Simulation summary

hexagonal Sc₃Al₃C₂O₅ (P6₃/mmc) by DFT-r2SCAN => formation energy relative to the convex hull 20 meV/atom, cohesive energy 6.57 eV atom⁻¹, density 3.68 g/cm3
monoclinic Cs₂CeNp₂Se₆ (C2/m) by r2SCAN+rVV10 => formation energy relative to the convex hull 7 meV/atom, cohesive energy 4.74 eV atom⁻¹, density 5.67 g/cm3, formation energy with SOC -1.803 eV atom⁻¹
rhombohedral LiCa₂NpO₆ (R3) by DFT-r2SCAN => formation energy relative to the convex hull 81 meV/atom, cohesive energy 5.62 eV atom⁻¹, density 5.31 g/cm3, formation energy with SOC -2.946 eV atom⁻¹
La4V5Si4O22 (P-1) by r2SCAN+U => formation energy relative to the convex hull 0.0 meV/atom, density 5.08 g/cm3
triclinic C₁₆H₁₈Cl₂N₄ (P-1) by r2SCAN+rVV10 => formation energy relative to the convex hull 263 meV/atom, cohesive energy 4.73 eV atom⁻¹, density 1.48 g/cm3
hexagonal PuClF (P-6m2) by DFT-r2SCAN => formation energy relative to the convex hull 26 meV/atom, cohesive energy 4.81 eV atom⁻¹, density 8.67 g/cm3, formation energy with SOC -2.920 eV atom⁻¹
monoclinic Hg₂ZnTe₃ (Cc) by r2SCAN+rVV10 => formation energy relative to the convex hull 5 meV/atom, cohesive energy 2.06 eV atom⁻¹, density 7.28 g/cm3, formation energy with SOC -0.290 eV atom⁻¹
monoclinic BiGa₂AlSe₆ (C2/c) by r2SCAN+rVV10 => formation energy relative to the convex hull 65 meV/atom, cohesive energy 3.50 eV atom⁻¹, density 4.95 g/cm3, formation energy with SOC -0.612 eV atom⁻¹
trigonal KPtAgH₆ (P312) by DFT-r2SCAN => formation energy relative to the convex hull 49 meV/atom, cohesive energy 2.80 eV atom⁻¹, density 4.84 g/cm3, formation energy with SOC -0.204 eV atom⁻¹
double perovskite LiPr₂OsO₆ by DFT-r2SCAN (remark: 4f levels left out) => formation energy relative to the convex hull 0.0 meV/atom, density 7.76 g/cm3, total mag. moment w/o 4f contribution 0.00 μB per formula unit, formation energy with SOC -2.637 eV atom⁻¹
orthorhombic TlSrRhF₆ (Imma) by DFT-r2SCAN => formation energy relative to the convex hull 41 meV/atom, cohesive energy 4.26 eV atom⁻¹, density 5.59 g/cm3, formation energy with SOC -2.619 eV atom⁻¹
rhombohedral Li₄BiSc₃S₈ (R-3m) by DFT-r2SCAN => formation energy relative to the convex hull 21 meV/atom, cohesive energy 4.48 eV atom⁻¹, density 3.45 g/cm3, formation energy with SOC -1.685 eV atom⁻¹
triclinic C₁₈H₂₄F₁₂N₈NiP₂ (P-1) by r2SCAN+rVV10 => formation energy relative to the convex hull 205 meV/atom, cohesive energy 4.62 eV atom⁻¹, density 1.92 g/cm3
triclinic C₂₂H₁₈O₈ (P-1) by r2SCAN+rVV10 => formation energy relative to the convex hull 192 meV/atom, cohesive energy 5.24 eV atom⁻¹, density 1.56 g/cm3
tetragonal Li₂LaCeF₈ (I-4) by r2SCAN+U => formation energy relative to the convex hull 37 meV/atom, density 4.54 g/cm3
hexagonal AcSeF (P6₃/mmc) by DFT-r2SCAN => formation energy relative to the convex hull 0.0 meV/atom, cohesive energy 5.73 eV atom⁻¹, density 7.73 g/cm3, formation energy with SOC -3.418 eV atom⁻¹
BiSb3Te6 (Cm) by r2SCAN+rVV10 => formation energy relative to the convex hull 0.0 meV/atom, cohesive energy 2.76 eV atom⁻¹, density 6.66 g/cm3, formation energy with SOC -0.141 eV atom⁻¹
In(SeH)Se (Cc) by r2SCAN+rVV10 => formation energy relative to the convex hull 6 meV/atom, cohesive energy 3.02 eV atom⁻¹, density 4.67 g/cm3
C15H11NO4S (P-1) by r2SCAN+rVV10 => formation energy relative to the convex hull 240 meV/atom, cohesive energy 5.23 eV atom⁻¹, density 1.63 g/cm3
CsPb2VBr8 (P-1) by r2SCAN+U+rVV10 => formation energy relative to the convex hull 26 meV/atom, density 5.16 g/cm3, formation energy with SOC -1.175 eV atom⁻¹
K3PmHo2Se6 (C2/m) by r2SCAN+rVV10 (remark: 4f levels left out) => formation energy relative to the convex hull 2 meV/atom, density 5.13 g/cm3
hexagonal W₂TeSe₃ (P-6m2) by r2SCAN+rVV10 => formation energy relative to the convex hull 33 meV/atom, cohesive energy 5.02 eV atom⁻¹, density 9.29 g/cm3, formation energy with SOC -0.430 eV atom⁻¹
triclinic C₁₀H₁₂INO₆S (P1) by r2SCAN+rVV10 => formation energy relative to the convex hull 380 meV/atom, cohesive energy 4.51 eV atom⁻¹, density 2.17 g/cm3, formation energy with SOC -0.262 eV atom⁻¹
monoclinic Rb₃VBr₇ (Cm) by r2SCAN+U+rVV10 => formation energy relative to the convex hull 88 meV/atom, density 3.73 g/cm3
Gd3CoAlS7 (P63) by DFT-r2SCAN => formation energy relative to the convex hull 21 meV/atom, cohesive energy 5.24 eV atom⁻¹, density 5.20 g/cm3
orthorhombic CuAuIn₂S₄ (Fmm2) by DFT-r2SCAN => formation energy relative to the convex hull 51 meV/atom, cohesive energy 3.53 eV atom⁻¹, density 5.62 g/cm3, formation energy with SOC -0.530 eV atom⁻¹
tetragonal Li₂CePN (I4/mcm) by DFT-r2SCAN => formation energy relative to the convex hull 51 meV/atom, cohesive energy 4.21 eV atom⁻¹, density 4.24 g/cm3
triclinic Ca₂LaCu₂GaO₇ (P1) by r2SCAN+U => formation energy relative to the convex hull 40 meV/atom, density 5.29 g/cm3
triclinic AgFe₂I₂Br₆ (P-1) by r2SCAN+U+rVV10 => formation energy relative to the convex hull 110 meV/atom, density 4.15 g/cm3, formation energy with SOC -0.441 eV atom⁻¹
monoclinic K₂NaLaBr₆ (P2₁/c) by r2SCAN+rVV10 => formation energy relative to the convex hull 43 meV/atom, cohesive energy 3.67 eV atom⁻¹, density 3.56 g/cm3
orthorhombic Cs₂PdSe₂ (Immm) by r2SCAN+rVV10 => formation energy relative to the convex hull 0.0 meV/atom, cohesive energy 3.36 eV atom⁻¹, density 5.56 g/cm3
monoclinic Ca₆Sb₃As (P2₁/c) by r2SCAN+rVV10 => formation energy relative to the convex hull 73 meV/atom, cohesive energy 3.66 eV atom⁻¹, density 3.39 g/cm3, formation energy with SOC -1.190 eV atom⁻¹